{"compound": "BaCa3Ir2Ag2N2", "space_group": "Fmmm", "method": "rev-vdW-DF2", "remark": "doubtful: it includes the strain energy of another functional's geometry", "energy of mixing from Ba2IrAgN and Ca2IrAgN in the P4/mmm structure [meV/atom]": 49.26}